Computed values

| Formula | Symmetry | System | Functional | Harmonic heat capacity at 298 K by a learned potential [J/(mol K)] |
|---|---|---|---|---|
| sodium bismuth sulfide (NaBiS2) | R-3m, no. 166 | - | a learned potential, harmonic, at constant volume, on a structure that the potential relaxed and DFT didn't | 94.8 |
| Ba3SnO | P63/m, no. 176 | element: Ba | PET-OMAD, harmonic, at constant volume, on a structure that the potential relaxed and DFT didn't | 121.0 |
| Na4Tl15Te20 | I4, no. 79 | element: Na | a learned potential, harmonic, at constant volume, on a structure that the potential relaxed and DFT didn't | 959 |
| LiCu2VO4 | Pmn21, no. 31 | - | a learned potential, harmonic, at constant volume, on a structure that the potential relaxed and DFT didn't | 156.0 |